| crystal | symmetry | functional | average volume per atom [A^3/atom] |
|---|---|---|---|
| orthorhombic Zn₂MgBa₆ | Immm | r2SCAN meta-GGA | 46.4 |